BaSrRh2Ge2 (space group P4mm)
functional: r2SCAN+rVV10
Drude plasma energy ħΩ_p: 2.69 eV
v<sub>F</sub>,rms: 3.88 ×10⁵ m/s
product of electrical resistivity ρ and carrier mean free path λ: 27.6 ×10⁻¹⁶ Ω m²
lowest Drude plasma frequency: 2.47 eV
maximum plasma frequency: 3.07 eV
product of resistivity and electron mean free path along the most favourable axis: 21.4 ×10⁻¹⁶ Ω m²

ordered MgGa<sub>4.5</sub>Al<sub>0.5</sub> (space group P4/mmm, #123)
functional: r2SCAN meta-GGA
Drude plasma energy ħΩ_p: 9.24 eV
v<sub>F</sub>,rms: 12.9 ×10⁵ m/s
product of electrical resistivity ρ and carrier mean free path λ: 7.79 ×10⁻¹⁶ Ω m²
lowest Drude plasma frequency: 8.52 eV
maximum plasma frequency: 9.57 eV
product of resistivity and electron mean free path along the most favourable axis: 7.23 ×10⁻¹⁶ Ω m²

TiPdSi (space group Pnma, #62)
functional: r2SCAN meta-GGA
Drude plasma energy ħΩ_p: 1.04 eV
v<sub>F</sub>,rms: 2.26 ×10⁵ m/s
product of electrical resistivity ρ and carrier mean free path λ: 107 ×10⁻¹⁶ Ω m²
lowest Drude plasma frequency: 0.95 eV
maximum plasma frequency: 1.17 eV
product of resistivity and electron mean free path along the most favourable axis: 88.9 ×10⁻¹⁶ Ω m²

Sc<sub>6</sub>C<sub>2</sub>SeS<sub>3</sub> (space group C2/m, #12)
functional: r2SCAN meta-GGA
Drude plasma energy ħΩ_p: 3.18 eV
v<sub>F</sub>,rms: 4.44 ×10⁵ m/s
product of electrical resistivity ρ and carrier mean free path λ: 22.7 ×10⁻¹⁶ Ω m²
lowest Drude plasma frequency: 2.66 eV
maximum plasma frequency: 3.73 eV
product of resistivity and electron mean free path along the most favourable axis: 17.1 ×10⁻¹⁶ Ω m²

Mg2ZrZn (space group P4mm)
functional: r2SCAN meta-GGA
Drude plasma energy ħΩ_p: 4.44 eV
v<sub>F</sub>,rms: 5.60 ×10⁵ m/s
product of electrical resistivity ρ and carrier mean free path λ: 14.9 ×10⁻¹⁶ Ω m²
lowest Drude plasma frequency: 2.68 eV
maximum plasma frequency: 5.10 eV
product of resistivity and electron mean free path along the most favourable axis: 11.4 ×10⁻¹⁶ Ω m²

Ag2InAl (space group P4/mmm)
functional: r2SCAN meta-GGA
Drude plasma energy ħΩ_p: 8.24 eV
v<sub>F</sub>,rms: 13.0 ×10⁵ m/s
product of electrical resistivity ρ and carrier mean free path λ: 9.61 ×10⁻¹⁶ Ω m²
lowest Drude plasma frequency: 7.23 eV
maximum plasma frequency: 8.71 eV
product of resistivity and electron mean free path along the most favourable axis: 8.61 ×10⁻¹⁶ Ω m²

Ti2PtC (space group R-3m)
functional: r2SCAN meta-GGA
Drude plasma energy ħΩ_p: 4.17 eV
v<sub>F</sub>,rms: 3.87 ×10⁵ m/s
product of electrical resistivity ρ and carrier mean free path λ: 11.5 ×10⁻¹⁶ Ω m²
lowest Drude plasma frequency: 2.15 eV
maximum plasma frequency: 4.88 eV
product of resistivity and electron mean free path along the most favourable axis: 8.59 ×10⁻¹⁶ Ω m²

Sr<sub>2</sub>Ni<sub>3</sub>AuSb<sub>4</sub> (space group P-4m2, #115)
functional: r2SCAN meta-GGA
Drude plasma energy ħΩ_p: 3.90 eV
v<sub>F</sub>,rms: 5.49 ×10⁵ m/s
product of electrical resistivity ρ and carrier mean free path λ: 18.8 ×10⁻¹⁶ Ω m²
lowest Drude plasma frequency: 3.32 eV
maximum plasma frequency: 4.15 eV
product of resistivity and electron mean free path along the most favourable axis: 16.5 ×10⁻¹⁶ Ω m²

Y2MgPd2 (space group P4/mbm)
functional: r2SCAN meta-GGA
Drude plasma energy ħΩ_p: 3.86 eV
v<sub>F</sub>,rms: 4.26 ×10⁵ m/s
product of electrical resistivity ρ and carrier mean free path λ: 15.7 ×10⁻¹⁶ Ω m²
lowest Drude plasma frequency: 3.24 eV
maximum plasma frequency: 4.14 eV
product of resistivity and electron mean free path along the most favourable axis: 15.0 ×10⁻¹⁶ Ω m²

Y<sub>2</sub>Rh<sub>3</sub>IrGe<sub>4</sub> (space group P-4m2, #115)
functional: r2SCAN meta-GGA
Drude plasma energy ħΩ_p: 3.89 eV
v<sub>F</sub>,rms: 4.63 ×10⁵ m/s
product of electrical resistivity ρ and carrier mean free path λ: 18.0 ×10⁻¹⁶ Ω m²
lowest Drude plasma frequency: 3.43 eV
maximum plasma frequency: 4.68 eV
product of resistivity and electron mean free path along the most favourable axis: 14.0 ×10⁻¹⁶ Ω m²

Na<sub>3</sub>PaHf<sub>2</sub>S<sub>6</sub> (space group C2/m, #12)
functional: r2SCAN meta-GGA
Drude plasma energy ħΩ_p: 1.67 eV
v<sub>F</sub>,rms: 2.61 ×10⁵ m/s
product of electrical resistivity ρ and carrier mean free path λ: 49.6 ×10⁻¹⁶ Ω m²
lowest Drude plasma frequency: 0.68 eV
maximum plasma frequency: 2.10 eV
product of resistivity and electron mean free path along the most favourable axis: 33.3 ×10⁻¹⁶ Ω m²

Zr<sub>2</sub>TiAuN (space group P4/mmm, #123)
functional: r2SCAN meta-GGA
Drude plasma energy ħΩ_p: 3.02 eV
v<sub>F</sub>,rms: 3.62 ×10⁵ m/s
product of electrical resistivity ρ and carrier mean free path λ: 22.4 ×10⁻¹⁶ Ω m²
lowest Drude plasma frequency: 2.84 eV
maximum plasma frequency: 3.10 eV
product of resistivity and electron mean free path along the most favourable axis: 21.6 ×10⁻¹⁶ Ω m²

CrRh<sub>8</sub> (space group I4/mmm, #139)
functional: r2SCAN meta-GGA
Drude plasma energy ħΩ_p: 6.89 eV
v<sub>F</sub>,rms: 4.75 ×10⁵ m/s
product of electrical resistivity ρ and carrier mean free path λ: 5.48 ×10⁻¹⁶ Ω m²
lowest Drude plasma frequency: 6.82 eV
maximum plasma frequency: 7.01 eV
product of resistivity and electron mean free path along the most favourable axis: 5.28 ×10⁻¹⁶ Ω m²

Nb<sub>5</sub>Ru<sub>6</sub>Al (space group Immm, #71)
functional: r2SCAN meta-GGA
Drude plasma energy ħΩ_p: 3.78 eV
v<sub>F</sub>,rms: 3.27 ×10⁵ m/s
product of electrical resistivity ρ and carrier mean free path λ: 12.7 ×10⁻¹⁶ Ω m²
lowest Drude plasma frequency: 2.52 eV
maximum plasma frequency: 4.53 eV
product of resistivity and electron mean free path along the most favourable axis: 9.05 ×10⁻¹⁶ Ω m²

Sc2ZrRh (space group Imm2)
functional: r2SCAN meta-GGA
Drude plasma energy ħΩ_p: 3.98 eV
v<sub>F</sub>,rms: 3.90 ×10⁵ m/s
product of electrical resistivity ρ and carrier mean free path λ: 13.3 ×10⁻¹⁶ Ω m²
lowest Drude plasma frequency: 3.14 eV
maximum plasma frequency: 5.04 eV
product of resistivity and electron mean free path along the most favourable axis: 9.30 ×10⁻¹⁶ Ω m²

TlAgZrTeSeS (space group P2<sub>1</sub>/m, #11)
functional: r2SCAN+rVV10
Drude plasma energy ħΩ_p: 0.25 eV
v<sub>F</sub>,rms: 1.56 ×10⁵ m/s
lowest Drude plasma frequency: 0.10 eV
maximum plasma frequency: 0.37 eV
product of resistivity and electron mean free path along the most favourable axis: 682 ×10⁻¹⁶ Ω m²

Ni<sub>3</sub>Sn<sub>4</sub> (space group C2/m, #12)
functional: r2SCAN meta-GGA
Drude plasma energy ħΩ_p: 4.84 eV
v<sub>F</sub>,rms: 6.45 ×10⁵ m/s
product of electrical resistivity ρ and carrier mean free path λ: 14.3 ×10⁻¹⁶ Ω m²
lowest Drude plasma frequency: 3.48 eV
maximum plasma frequency: 5.74 eV
product of resistivity and electron mean free path along the most favourable axis: 10.4 ×10⁻¹⁶ Ω m²

HfTa<sub>2</sub>Pd<sub>9</sub> (space group I4/mmm, #139)
functional: r2SCAN meta-GGA
Drude plasma energy ħΩ_p: 4.21 eV
v<sub>F</sub>,rms: 5.80 ×10⁵ m/s
product of electrical resistivity ρ and carrier mean free path λ: 17.1 ×10⁻¹⁶ Ω m²
lowest Drude plasma frequency: 3.08 eV
maximum plasma frequency: 4.67 eV
product of resistivity and electron mean free path along the most favourable axis: 13.6 ×10⁻¹⁶ Ω m²

FePd<sub>5</sub>Cu<sub>4</sub> (space group P4/mmm, #123)
functional: r2SCAN meta-GGA
Drude plasma energy ħΩ_p: 4.89 eV
v<sub>F</sub>,rms: 5.93 ×10⁵ m/s
product of electrical resistivity ρ and carrier mean free path λ: 14.4 ×10⁻¹⁶ Ω m²
lowest Drude plasma frequency: 4.79 eV
maximum plasma frequency: 4.94 eV
product of resistivity and electron mean free path along the most favourable axis: 13.7 ×10⁻¹⁶ Ω m²

Sr5Sb3 (space group P63/mcm)
functional: r2SCAN+rVV10
Drude plasma energy ħΩ_p: 0.34 eV
v<sub>F</sub>,rms: 2.13 ×10⁵ m/s
lowest Drude plasma frequency: 0.21 eV
maximum plasma frequency: 0.50 eV
product of resistivity and electron mean free path along the most favourable axis: 549 ×10⁻¹⁶ Ω m²
spin polarization of the current: -36 %

La<sub>3</sub>Pt<sub>2</sub>Al<sub>4</sub> (space group C2/m, #12)
functional: r2SCAN meta-GGA
Drude plasma energy ħΩ_p: 2.78 eV
v<sub>F</sub>,rms: 2.99 ×10⁵ m/s
product of electrical resistivity ρ and carrier mean free path λ: 21.5 ×10⁻¹⁶ Ω m²
lowest Drude plasma frequency: 1.93 eV
maximum plasma frequency: 3.64 eV
product of resistivity and electron mean free path along the most favourable axis: 13.3 ×10⁻¹⁶ Ω m²

BaRhSn<sub>5</sub> (space group P4/mmm, #123)
functional: r2SCAN meta-GGA
Drude plasma energy ħΩ_p: 3.49 eV
v<sub>F</sub>,rms: 7.02 ×10⁵ m/s
product of electrical resistivity ρ and carrier mean free path λ: 30.5 ×10⁻¹⁶ Ω m²
lowest Drude plasma frequency: 3.11 eV
maximum plasma frequency: 3.67 eV
product of resistivity and electron mean free path along the most favourable axis: 28.7 ×10⁻¹⁶ Ω m²

SrCa<sub>2</sub>InO (space group P4/mmm, #123)
functional: r2SCAN+rVV10
Drude plasma energy ħΩ_p: 3.21 eV
v<sub>F</sub>,rms: 4.30 ×10⁵ m/s
product of electrical resistivity ρ and carrier mean free path λ: 23.6 ×10⁻¹⁶ Ω m²
lowest Drude plasma frequency: 1.80 eV
maximum plasma frequency: 3.72 eV
product of resistivity and electron mean free path along the most favourable axis: 17.1 ×10⁻¹⁶ Ω m²

HfVSb (space group I4/mmm, #139)
functional: r2SCAN meta-GGA
Drude plasma energy ħΩ_p: 2.98 eV
v<sub>F</sub>,rms: 3.65 ×10⁵ m/s
product of electrical resistivity ρ and carrier mean free path λ: 21.2 ×10⁻¹⁶ Ω m²
lowest Drude plasma frequency: 2.51 eV
maximum plasma frequency: 3.19 eV
product of resistivity and electron mean free path along the most favourable axis: 18.6 ×10⁻¹⁶ Ω m²

Y<sub>4</sub>SiTe<sub>3</sub> (space group P2/c, #13)
functional: r2SCAN+rVV10
Drude plasma energy ħΩ_p: 3.15 eV
v<sub>F</sub>,rms: 5.40 ×10⁵ m/s
product of electrical resistivity ρ and carrier mean free path λ: 28.3 ×10⁻¹⁶ Ω m²
lowest Drude plasma frequency: 2.64 eV
maximum plasma frequency: 3.84 eV
product of resistivity and electron mean free path along the most favourable axis: 20.1 ×10⁻¹⁶ Ω m²

Pd<sub>3</sub>Au<sub>2</sub>B (space group Immm, #71)
functional: r2SCAN meta-GGA
Drude plasma energy ħΩ_p: 5.67 eV
v<sub>F</sub>,rms: 7.70 ×10⁵ m/s
product of electrical resistivity ρ and carrier mean free path λ: 12.4 ×10⁻¹⁶ Ω m²
lowest Drude plasma frequency: 5.45 eV
maximum plasma frequency: 5.80 eV
product of resistivity and electron mean free path along the most favourable axis: 10.8 ×10⁻¹⁶ Ω m²

CaSb<sub>3</sub> (space group P-1, #2)
functional: r2SCAN+rVV10
Drude plasma energy ħΩ_p: 0.63 eV
v<sub>F</sub>,rms: 3.14 ×10⁵ m/s
product of electrical resistivity ρ and carrier mean free path λ: 447 ×10⁻¹⁶ Ω m²
lowest Drude plasma frequency: 0.38 eV
maximum plasma frequency: 0.86 eV
product of resistivity and electron mean free path along the most favourable axis: 269 ×10⁻¹⁶ Ω m²

RhPt<sub>4</sub>Cu<sub>3</sub> (space group I4/mmm, #139)
functional: r2SCAN meta-GGA
Drude plasma energy ħΩ_p: 4.52 eV
v<sub>F</sub>,rms: 4.40 ×10⁵ m/s
product of electrical resistivity ρ and carrier mean free path λ: 12.7 ×10⁻¹⁶ Ω m²
lowest Drude plasma frequency: 3.46 eV
maximum plasma frequency: 4.97 eV
product of resistivity and electron mean free path along the most favourable axis: 11.1 ×10⁻¹⁶ Ω m²

Sr2NiIn2 (space group C2/m)
functional: r2SCAN meta-GGA
Drude plasma energy ħΩ_p: 3.16 eV
v<sub>F</sub>,rms: 4.44 ×10⁵ m/s
product of electrical resistivity ρ and carrier mean free path λ: 23.6 ×10⁻¹⁶ Ω m²
lowest Drude plasma frequency: 1.75 eV
maximum plasma frequency: 4.54 eV
product of resistivity and electron mean free path along the most favourable axis: 12.2 ×10⁻¹⁶ Ω m²

CrB-type NbB (space group Cmcm, #63)
functional: r2SCAN meta-GGA
Drude plasma energy ħΩ_p: 4.91 eV
v<sub>F</sub>,rms: 6.82 ×10⁵ m/s
product of electrical resistivity ρ and carrier mean free path λ: 14.4 ×10⁻¹⁶ Ω m²
lowest Drude plasma frequency: 4.20 eV
maximum plasma frequency: 5.28 eV
product of resistivity and electron mean free path along the most favourable axis: 12.7 ×10⁻¹⁶ Ω m²

TiWN<sub>2</sub> (space group P4/mmm, #123)
functional: r2SCAN meta-GGA
Drude plasma energy ħΩ_p: 8.67 eV
v<sub>F</sub>,rms: 7.35 ×10⁵ m/s
product of electrical resistivity ρ and carrier mean free path λ: 4.98 ×10⁻¹⁶ Ω m²
lowest Drude plasma frequency: 8.30 eV
maximum plasma frequency: 8.86 eV
product of resistivity and electron mean free path along the most favourable axis: 4.81 ×10⁻¹⁶ Ω m²

Rh<sub>4</sub>SnAs<sub>3</sub> (space group Pm, #6)
functional: r2SCAN meta-GGA
Drude plasma energy ħΩ_p: 2.77 eV
v<sub>F</sub>,rms: 3.30 ×10⁵ m/s
product of electrical resistivity ρ and carrier mean free path λ: 24.9 ×10⁻¹⁶ Ω m²
lowest Drude plasma frequency: 2.15 eV
maximum plasma frequency: 3.26 eV
product of resistivity and electron mean free path along the most favourable axis: 20.0 ×10⁻¹⁶ Ω m²